Computed values

epsilon-titanium(II) oxide, -0.75% biaxial strain in the (0001) plane / HSE03 / computed bandgap: 0.0 eV
Na<sub>5</sub>InBr<sub>6</sub> (C2/m, No. 12) / HSE06 hybrid DFT / computed bandgap: 3.9 eV
InGa4AsN3Sb (Cm) / r2SCAN meta-GGA / computed bandgap: 0.0 eV
NbS2 (R3m) / HSE06 hybrid DFT / computed bandgap: 0.0 eV [observed: NbS2 (phase not stated): band gap 0 eV (a metal, no gap)]